At the r²SCAN level, YPt2Al [P63/mmc, hexagonal] shows an imaginary part of the interband dielectric function at 3 eV of 9.6 and an imaginary part of the interband dielectric function at 5 eV of 5.9.
According to r²SCAN, Y4PS3 [I4/mmm, tetragonal] has a mean Bader effective charge QB of Y of 1.77 e, a mean Bader effective charge QB of P of -2.10 e and a mean Bader effective charge QB of S of -1.66 e.
According to r2SCAN+rVV10, a film of fluorite CaF2(111) on A-type Nd2O3(01-11), lattice match 2 has a W_sep of 1.07 J m-2, a minimum distance across the interface d_min of 2.26 Å and an interface dipole Δ of -0.311 eV.
According to r2SCAN+rVV10, Ba2GaSbS5 [Pnma, orthorhombic] has a hole effective mass along the b axis of 0.69 mₑ, a mh* along a of 5.3 mₑ and a m*h,∥c of 13 mₑ.
According to r2SCAN+rVV10, a film of TiSi2(010) [Fddd] on cubic C(100) (remark: this method failed a lab check: work of separation) has a W_sep of 3.31 J m-2.
According to r²SCAN, Pr3WO6Cl3 [P63/m, hexagonal] has a highest LO frequency of the IR-active modes of 667 1/cm.
At the HSEsol level, BN [F-43m] shows a net magnetic moment μ of 0.00 μB per atom.
According to r2SCAN+U+rVV10, Mn2AuBr8 [C2/m, monoclinic] has an unscreened plasma frequency of 0.69 eV, a root mean square (RMS) electron velocity on the Fermi surface of 1.72 ×10⁵ m/s, a ρλ of 213 ×10⁻¹⁶ Ω m², a minimum unscreened plasma frequency of 0.26 eV, a largest principal plasma frequency of 1.12 eV and an electrical resistivity times electron mean free path (ρ·λ) for transport along the best axis of 88.3 ×10⁻¹⁶ Ω m².